Simulation summary

AM05 gives BaRu2SiP in I4mm a cell volume (Z = 2) of 192.7 Å³.
PBEsol gives Ba2MnTeO6 in P4/mmm a unit cell volume (10 atoms) of 135.3 Å³.
PBEsol predicts that Ni5SiAs in P4/mmm has a volume of the conventional unit cell (7 atoms) of 80.35 Å³ and a volume per atom of 11.48 Å³.
r2SCAN+rVV10 predicts that hexagonal Ta3Al3Bi4 in P6/mmm has a unit cell volume of 253.1 Å³ and a number of formula units Z of 1.
r2SCAN+rVV10 gives rhombohedral Bi4OSe2 in R-3m a unit-cell volume (hexagonal axes) of 572.9 Å³, a number of atoms in the cell of 21 and a volume per atom of 27.28 Å³.
r2SCAN+rVV10 predicts that Tl3BaCl5 in P212121 has a volume of the unit cell (Z = 4) of 1074 Å³ and a volume per atom of 29.83 Å³.
r2SCAN predicts that Ti3V2Si3 in P63/mcm has a unit cell volume (Z = 2) of 228.6 Å³ and a volume per atom of 14.29 Å³.
PBEsol gives monoclinic InGaPAs in Pm a unit-cell volume (8 atoms) of 191.6 Å³ and a volume per atom of 23.95 Å³.
r2SCAN predicts that tetragonal La2RhAl4Ge2 in I4/mmm has a unit cell volume (Z = 2) of 374.9 Å³.
r2SCAN predicts that rhombohedral TlTmS2 in R-3m has a conventional cell volume (hexagonal axes) of 304.6 Å³ and a number of formula units Z of 3.
r2SCAN predicts that Ti3Bi in I4/mcm has a unit cell volume (32 atoms) of 613.5 Å³ and a volume per atom of 19.17 Å³.
r2SCAN predicts that hcp Rb has a unit cell volume (2 atoms) of 191.0 Å³ and a volume per atom of 95.49 Å³.